Computed values

When AuInSn [P4/nmm] is calculated with SevenNet-0 (machine-learned potential), the bulk modulus B is 48 GPa.

When ordered Mg0.5Zn0.5O [P-4m2] (biaxially strained by +1% in the (100) plane) is calculated with SCAN, the cell volume per atom is 11.9 Å³/atom.

We ran the learned potential PET-MAD, at its own relaxed structure and not DFT's on thallous selenite [C2/m] and found that its MLIP-relaxed volume is 21.81 Å³/atom, its formation energy ΔE_f with structures relaxed and evaluated by a machine-learned interatomic potential is -0.918 eV atom⁻¹ and its formation energy with respect to competing phases, with relaxations and energies from the same ML interatomic potential is -53 meV/atom.

When BeMn4Se5 [I-4] is calculated with a study of an altermagnet's splitting in HSE06 (with r2SCAN+rVV10's k-mesh correction) (remark: from a coarse k-mesh), the average altermagnetic spin splitting (HSE06) is 0.037 eV.